## Sr₂Pd₄Bi₃Sb (P4̄m2, no. 115)
r2SCAN+rVV10 results
width of hyperbolic range: 0.00 eV
mean interband ε2 from 800 to 2500 nm: 38

## SrPdAl3 (Cmcm)
r2SCAN results
width of hyperbolic range: 0.00 eV
mean interband ε2 from 800 to 2500 nm: 40

## PdPt₃Ge₂ (Pmc2₁, no. 26)
r2SCAN results
width of hyperbolic range: 0.08 eV
mean interband ε2 from 800 to 2500 nm: 29

## Ba₃Mg₂Ag₄ (C2/m, no. 12)
r2SCAN results
width of hyperbolic range: 0.00 eV
mean interband ε2 from 800 to 2500 nm: 35